Computed values

GaAlS3 (Cmc21, no. 36) / DFT (LDA) / unit cell volume (20 atoms) 376.7 Å³ / volume per atom 18.84 Å³
RhPtRuAl3 (P4mm, no. 99) / DFT-PBEsol / unit cell volume (6 atoms) 80.81 Å³
CaPdGa2Si (C2, no. 5) / DFT-PBEsol / volume of the conventional unit cell (Z = 2) 178.4 Å³
Ga4AsSb3 (I-42m, no. 121) / PBEsol+D3 / unit cell volume 433.3 Å³ / number of atoms in the cell 16
Na4GeO4 (P-1, no. 2) / DFT-r2SCAN / conventional cell volume (Z = 2) 241.7 Å³ / volume per atom 13.43 Å³
MoNi5 (P-62m) / OFR2 / unit cell volume 66.57 Å³ / number of atoms in the cell 6
LiAu2N (P4/mmm, no. 123) / MACE-MPA-0 (machine-learned potential) / volume of the conventional unit cell 72.27 Å³ / number of formula units Z 1
BaGa6 (P4/mmm, no. 123) / PET-MAD-S 1.6 (machine-learned potential) / cell volume 154.7 Å³ / number of formula units Z 1
PtAg3 (Pm-3m, no. 221) / DFT-r2SCAN / volume of the unit cell 66.64 Å³ / number of formula units Z 1
Ti6PdSe2 (P-62m, no. 189) / HSEsol / cell volume (9 atoms) 140.3 Å³
CsScBr2Cl (P4/mmm, no. 123) / rev-vdW-DF2 / volume of the unit cell 149.3 Å³ / number of formula units Z 1
TmCu2Ge2 (I4/mmm, no. 139) / DFT-r2SCAN / cell volume V 163.1 Å³ / number of formula units Z 2
Nb5Te (Cmmm, no. 65) / DFT-PBEsol / unit cell volume 215.8 Å³ / number of atoms in the cell 12 / volume per atom 17.98 Å³
C4H13Cl2N5O2 (C2/c, no. 15) / r2SCAN+rVV10 / cell volume (104 atoms) 1003 Å³
TiRu2 (P-6m2, no. 187) / DFT-r2SCAN / unit-cell volume 86.05 Å³ / number of atoms in the cell 6
Ti2NbC2 (C2/c, no. 15) / r2SCAN+SOC / volume of the unit cell 250.9 Å³ / number of formula units Z 4
Hg3Zn5S8 (Pm) / Stillinger-Weber (force field) / unit cell volume 347.5 Å³ / number of formula units Z 1 / volume per atom 21.72 Å³
HfTiCoCu (F-43m, no. 216) / DFT-r2SCAN / unit cell volume (16 atoms) 243.2 Å³
K2RbAsF6 (Fm-3m, no. 225) / PET-MAD-S 1.6 (machine-learned potential) / cell volume V 794.6 Å³ / number of formula units Z 4
AgPd2AuSn2 (P-3m1, no. 164) / DFT-PBEsol / cell volume V (6 atoms) 105.7 Å³
Ga2AlPAs2 (I-4m2, no. 119) / DFT (LDA) / volume of the conventional unit cell (Z = 2) 258.8 Å³
K3Na3Nb8O15(PO4)5 (R32, no. 155) / DFT-r2SCAN / cell volume V (hexagonal axes, Z = 3) 2135 Å³
Mn3Pt12Sb (P4/mmm, no. 123) / DFT-r2SCAN / volume of the conventional unit cell 245.9 Å³ / number of formula units Z 1 / volume per atom 15.37 Å³
Sc3YO6 (R-3, no. 148) / DFT-PBEsol / conventional cell volume (hexagonal axes, 60 atoms) 752.8 Å³